r2SCAN gives PtZn$_8$Ga$_2$ in C2/m, no. 12 an electron occupation of the 4p subshell per gallium atom of 3.2 and a gallium 4p band centre (filled states only, Fermi level at zero) of -3.76 eV. r2SCAN+rVV10 gives the calcium silver uranium sulfide Ca2Ag2US6 in C2/m an electron occupation of the 4d subshell per silver atom of 9.8, a mean energy of the filled silver 4d states measured from the valence band edge of -3.52 eV, an electron occupation of the 6d subshell per uranium atom of 2.9, an electron occupation of the 5f subshell per uranium atom of 2.8, a mean energy of the filled uranium 5f states measured from the valence band edge of -1.57 eV and an electron occupation of the 3p subshell per sulfur atom of 4.8. r2SCAN+rVV10 gives Cs$_2$SrCu$_2$Cl$_6$ in C2/m, no. 12 an electron occupation of the 5p subshell per cesium atom of 6.0, a mean energy of the filled cesium 5p states measured from the valence band edge of -8.19 eV, an electron occupation of the 3d subshell per copper atom of 9.8, a mean energy of the filled copper 3d states measured from the valence band edge of -0.78 eV, an electron occupation of the 3p subshell per chlorine atom of 5.7 and a mean energy of the filled chlorine 3p states measured from the valence band edge of -3.58 eV. r2SCAN predicts that Hf$_2$Rh$_5$P in Pbam, no. 55 has an electron occupation of the 5d subshell per hafnium atom of 2.8, a hafnium 5d band centre (filled states only, Fermi level at zero) of -3.62 eV, an electron occupation of the 4d subshell per rhodium atom of 8.3, a rhodium 4d band centre (filled states only, Fermi level at zero) of -3.03 eV, an electron occupation of the 3p subshell per phosphorus atom of 3.4 and a phosphorus 3p band centre (filled states only, Fermi level at zero) of -5.48 eV. r2SCAN gives BaPtGa$_2$ in Cmcm, no. 63 an electron occupation of the 4p subshell per gallium atom of 2.4 and a gallium 4p band centre (filled states only, Fermi level at zero) of -2.95 eV. r2SCAN gives Y2Ni in Pnma an electron occupation of the 4d subshell per yttrium atom of 2.2, an yttrium 4d band centre (filled states only, Fermi level at zero) of -1.47 eV, an electron occupation of the 3d subshell per nickel atom of 8.9 and a nickel 3d band centre (filled states only, Fermi level at zero) of -1.85 eV. r2SCAN predicts that Eu$_2$VO$_4$(SO$_4$) in I$\bar{4}$m2, no. 119 has an electron occupation of the 5d subshell per europium atom of 1.0, a europium 5d band centre (filled states only, Fermi level at zero) of -5.25 eV, an electron occupation of the 4f subshell per europium atom of 6.6, a europium 4f band centre (filled states only, Fermi level at zero) of -0.65 eV, an electron occupation of the 3d subshell per vanadium atom of 2.9 and a vanadium 3d band centre (filled states only, Fermi level at zero) of -5.20 eV. r2SCAN predicts that Rb2KNpO5 in Immm has an electron occupation of the 4p subshell per rubidium atom of 5.9, a mean energy of the filled rubidium 4p states measured from the valence band edge of -9.85 eV, an electron occupation of the 3p subshell per potassium atom of 6.0, a mean energy of the filled potassium 3p states measured from the valence band edge of -12.64 eV, an electron occupation of the 6d subshell per neptunium atom of 1.8 and a mean energy of the filled neptunium 6d states measured from the valence band edge of -3.19 eV. r2SCAN gives Zn$_3$Ga$_7$ in C2/m, no. 12 an electron occupation of the 3d subshell per zinc atom of 10, a zinc 3d band centre (filled states only, Fermi level at zero) of -7.80 eV, an electron occupation of the 4s subshell per gallium atom of 1.3, a gallium 4s band centre (filled states only, Fermi level at zero) of -5.63 eV, an electron occupation of the 4p subshell per gallium atom of 2.2 and a gallium 4p band centre (filled states only, Fermi level at zero) of -4.48 eV. r2SCAN gives Ba$_2$Pd$_3$Sn$_4$Ge in P$\bar{4}$m2, no. 115 an electron occupation of the 5p subshell per tin atom of 2.9, a tin 5p band centre (filled states only, Fermi level at zero) of -2.69 eV, an electron occupation of the 4s subshell per germanium atom of 1.6, a germanium 4s band centre (filled states only, Fermi level at zero) of -8.29 eV, an electron occupation of the 4p subshell per germanium atom of 2.9 and a germanium 4p band centre (filled states only, Fermi level at zero) of -3.41 eV. r2SCAN+rVV10 gives CeSeSI$_2$ in C2/m, no. 12 an electron occupation of the 5d subshell per cerium atom of 2.2, an electron occupation of the 4f subshell per cerium atom of 1.1, a mean energy of the filled cerium 4f states measured from the valence band edge of -0.74 eV, an electron occupation of the 4p subshell per selenium atom of 4.0, a mean energy of the filled selenium 4p states measured from the valence band edge of -2.28 eV and an electron occupation of the 3p subshell per sulfur atom of 4.2. r2SCAN gives GdRu$_2$SiC in Cmcm, no. 63 an electron occupation of the 5d subshell per gadolinium atom of 2.1, an electron occupation of the 4f subshell per gadolinium atom of 7.1, a gadolinium 4f band centre (filled states only, Fermi level at zero) of -4.92 eV, an electron occupation of the 4d subshell per ruthenium atom of 7.3, a ruthenium 4d band centre (filled states only, Fermi level at zero) of -2.98 eV and an electron occupation of the 3p subshell per silicon atom of 2.7. r2SCAN predicts that BaCo$_4$Sn$_{12}$ in Im$\bar{3}$, no. 204 has an electron occupation of the 5p subshell per barium atom of 5.9, a barium 5p band centre (filled states only, Fermi level at zero) of -13.43 eV, an electron occupation of the 3d subshell per cobalt atom of 8.0, a cobalt 3d band centre (filled states only, Fermi level at zero) of -1.60 eV, an electron occupation of the 5s subshell per tin atom of 1.6 and a tin 5s band centre (filled states only, Fermi level at zero) of -6.88 eV. r2SCAN+rVV10 predicts that Rb$_2$Sc$_2$SnS$_6$ in C2/m, no. 12 has an electron occupation of the 3p subshell per sulfur atom of 4.9 and a mean energy of the filled sulfur 3p states measured from the valence band edge of -1.70 eV. r2SCAN+rVV10 gives NaAg$_5$Cl$_{12}$ in P$\bar{1}$, no. 2 an electron occupation of the 4d subshell per silver atom of 9.5, a mean energy of the filled silver 4d states measured from the valence band edge of -3.53 eV, an electron occupation of the 3p subshell per chlorine atom of 5.4 and a mean energy of the filled chlorine 3p states measured from the valence band edge of -2.41 eV. r2SCAN predicts that Sr$_5$Ti$_2$N$_6$ in C2/c, no. 15 has an electron occupation of the 3d subshell per titanium atom of 2.5, a mean energy of the filled titanium 3d states measured from the valence band edge of -1.86 eV, an electron occupation of the 2p subshell per nitrogen atom of 4.5 and a mean energy of the filled nitrogen 2p states measured from the valence band edge of -1.32 eV. r2SCAN+rVV10 predicts that RbTlSe$_5$ in Cm, no. 8 has an electron occupation of the 4p subshell per rubidium atom of 6.0, a mean energy of the filled rubidium 4p states measured from the valence band edge of -10.87 eV, an electron occupation of the 6s subshell per thallium atom of 1.9, a mean energy of the filled thallium 6s states measured from the valence band edge of -4.91 eV, an electron occupation of the 6p subshell per thallium atom of 1.0 and an electron occupation of the 4p subshell per selenium atom of 4.2. r2SCAN gives C36 TaCo$_2$ in P6$_3$/mmc, no. 194 an electron occupation of the 5d subshell per tantalum atom of 4.2, a tantalum 5d band centre (filled states only, Fermi level at zero) of -2.51 eV, an electron occupation of the 3d subshell per cobalt atom of 7.7 and a cobalt 3d band centre (filled states only, Fermi level at zero) of -2.78 eV. r2SCAN+U gives Rb2PuBr6 in Fm-3m an electron occupation of the 4p subshell per rubidium atom of 6.0, a mean energy of the filled rubidium 4p states measured from the valence band edge of -9.61 eV, an electron occupation of the 6d subshell per plutonium atom of 2.4, an electron occupation of the 5f subshell per plutonium atom of 4.9, a mean energy of the filled plutonium 5f states measured from the valence band edge of -1.65 eV and an electron occupation of the 4p subshell per bromine atom of 5.4. r2SCAN gives Zr$_4$Rh$_3$Au in Imm2, no. 44 an electron occupation of the 4d subshell per zirconium atom of 2.9, a zirconium 4d band centre (filled states only, Fermi level at zero) of -2.38 eV, an electron occupation of the 4d subshell per rhodium atom of 8.3, a rhodium 4d band centre (filled states only, Fermi level at zero) of -2.93 eV, an electron occupation of the 5d subshell per gold atom of 9.5 and a gold 5d band centre (filled states only, Fermi level at zero) of -5.63 eV. r2SCAN predicts that SrInAl in C2/m has an electron occupation of the 5s subshell per indium atom of 1.2, an indium 5s band centre (filled states only, Fermi level at zero) of -6.05 eV, an electron occupation of the 5p subshell per indium atom of 2.5, an indium 5p band centre (filled states only, Fermi level at zero) of -2.55 eV, an electron occupation of the 3p subshell per aluminum atom of 2.5 and an aluminum 3p band centre (filled states only, Fermi level at zero) of -2.58 eV. r2SCAN predicts that LiCo6Ge6 in P6/mmm has an electron occupation of the 3d subshell per cobalt atom of 8.0, a cobalt 3d band centre (filled states only, Fermi level at zero) of -1.68 eV, an electron occupation of the 4s subshell per germanium atom of 1.4, a germanium 4s band centre (filled states only, Fermi level at zero) of -9.02 eV, an electron occupation of the 4p subshell per germanium atom of 2.9 and a germanium 4p band centre (filled states only, Fermi level at zero) of -3.95 eV. r2SCAN predicts that Pd8InGe2 in C2/m has an electron occupation of the 4s subshell per germanium atom of 1.4, a germanium 4s band centre (filled states only, Fermi level at zero) of -9.60 eV, an electron occupation of the 4p subshell per germanium atom of 2.6 and a germanium 4p band centre (filled states only, Fermi level at zero) of -4.33 eV. r2SCAN+U gives NiCoTeO$_6$ in P4$_2$nm, no. 102 an electron occupation of the 5p subshell per tellurium atom of 1.2, a mean energy of the filled tellurium 5p states measured from the valence band edge of -6.19 eV, an electron occupation of the 2p subshell per oxygen atom of 5.0 and a mean energy of the filled oxygen 2p states measured from the valence band edge of -3.46 eV.